DFT results

In experiments on MgSiO3 (enstatite, Pbca) at ambient pressure, the band gap is 8.8 eV (300 K, normal-incidence specular reflectance). According to GGA-PBEsol, akimotoite (MgSiO3) [R-3] (at 3 GPa) has a theoretical bandgap of 6.20 eV.
At the LDA level, Ga3P2Sb [I-4m2] shows a cell volume per atom of 22.1 Å³/atom.